crystal	space group	functional	hyperbolic spectral bandwidth Δ(ħω) [eV]	interband ε2 averaged over 800–2500 nm
SrZn3In9	C2/m	r²SCAN	0.00	90
orthorhombic BiNi2Te	Pbcm, No. 57	r²SCAN	0.00	53
tetragonal GaNi4Ca2P3	P-4m2, No. 115	r²SCAN	0.00	25
hexagonal Sn2ZnAuBa2	P-6m2, No. 187	r²SCAN	0.14	18
rhombohedral Zn8AgY3	R3m, No. 160	r²SCAN	0.00	54
tetragonal ZnMgSr2	P4/mmm, No. 123	r²SCAN	0.00	25
Y6IrS5	C2/m	r²SCAN	0.00	22
monoclinic SnInSc	P21/c, No. 14	r²SCAN	0.00	43
rhombohedral Be3Ta	R-3m, No. 166	r²SCAN	0.00	39
triclinic Ag2AsTeS4	P1, No. 1	r2SCAN+rVV10	0.40	3.4
monoclinic Ga3ZnCa3	C2/m, No. 12	r²SCAN	0.00	27
rhombohedral GaAgBa2	R3m, No. 160	r2SCAN+rVV10	0.00	30